DFT results

When β-Mg2Si is calculated with r2SCAN+SOC (remark: The undoped crystal's own electrons and holes change the coefficient by 10 μV/K or more up to 10¹⁹ per cm³ at 600 K and up to 10¹⁹ at 900 K, and the second set's often at heavier doping and lower temperature too. Those values, of which some even have their sign reversed, hang on the gap, and on giving electrons and holes the same relaxation time. r2SCAN usually makes a gap too narrow. HSE06 gives these bands a gap of 0.55 eV), the undoped carriers of each sign (300 K) is 5.4e+15 per cm³, the undoped carriers of each sign (600 K) is 1.1e+18 per cm³ and the undoped carriers of each sign (900 K) is 9e+18 per cm³.
When the rubidium potassium sulfide Rb2K3S3 in I4/m, #87 is calculated with r2SCAN+rVV10, the energy above hull is 1 meV/atom, the cohesive energy is 2.94 eV/atom and the density is 2.74 g/cm³.